Calculated properties

We ran r2SCAN meta-GGA on Fe9ZnGe2 (I4/mmm) and found that its shear modulus is 45 GPa.
We ran r2SCAN meta-GGA on TbFe2Ge2 (I4/mmm) and found that its shear modulus is 59 GPa and its Young's modulus is 150 GPa.
When Pt4Ag5 (Cm) is calculated with r2SCAN meta-GGA, the shear modulus is 46.6 GPa, the Young's modulus is 127 GPa, the Poisson ratio is 0.37, the density is 15 g/cm³, the hydrostatic bulk modulus is 158 GPa and the universal anisotropy index is 0.91.
We ran r2SCAN meta-GGA on Ti4NiSb2 (I4/mcm) and found that its shear modulus is 59.8 GPa, its Young's modulus is 149 GPa, its Poisson ratio is 0.24, its density is 6.33 g/cm³, its hydrostatic bulk modulus is 95.5 GPa and its universal anisotropy index is 0.05.
We ran r2SCAN meta-GGA on Pt3Cu5 (Cmmm) and found that its shear modulus is 60.0 GPa, its Young's modulus is 164 GPa, its Poisson ratio is 0.37, its density is 14.4 g/cm³, its hydrostatic bulk modulus is 202 GPa and its universal anisotropy index is 1.5.
When NdCrGe3 (P63/mmc) is calculated with r2SCAN meta-GGA, the shear modulus is 52.2 GPa, the Young's modulus is 129 GPa, the Poisson ratio is 0.24, the density is 7.14 g/cm³, the hydrostatic bulk modulus is 80.3 GPa and the universal anisotropy index is 0.20.
When V14WAl (Cmmm) is calculated with r2SCAN meta-GGA, the shear modulus is 55.6 GPa, the Young's modulus is 148 GPa, the Poisson ratio is 0.34, the density is 7.01 g/cm³, the hydrostatic bulk modulus is 151 GPa and the universal anisotropy index is 0.51.
When HfRhIrGa (I-4m2) is calculated with r2SCAN meta-GGA, the shear modulus is 92.3 GPa, the Young's modulus is 243 GPa, the Poisson ratio is 0.32, the density is 14.6 g/cm³, the hydrostatic bulk modulus is 221 GPa and the universal anisotropy index is 0.54.
When Cu6AuSi (P-6m2) is calculated with r2SCAN meta-GGA, the shear modulus is 49.0 GPa, the Young's modulus is 133 GPa, the Poisson ratio is 0.36, the density is 10.2 g/cm³, the hydrostatic bulk modulus is 162 GPa and the universal anisotropy index is 0.24.
When KSbS2 (C2/c) is calculated with r²SCAN+rVV10, the shear modulus is 9.3 GPa, the Young's modulus is 24.3 GPa, the Poisson ratio is 0.31, the density is 3.26 g/cm³, the hydrostatic bulk modulus is 18.8 GPa and the universal anisotropy index is 6.3. Experiment gives it a density of 3.26 g/cm³ (monoclinic, X-ray density).
We ran r²SCAN+U on Cu2InO4 (I41/a) and found that its shear modulus is 70 GPa and its Young's modulus is 186 GPa.
When SrNb(PO4)2 (C2/m) is calculated with r2SCAN meta-GGA, the shear modulus is 39.5 GPa, the Young's modulus is 99.6 GPa, the Poisson ratio is 0.26, the density is 3.75 g/cm³, the hydrostatic bulk modulus is 61.4 GPa and the universal anisotropy index is 1.2.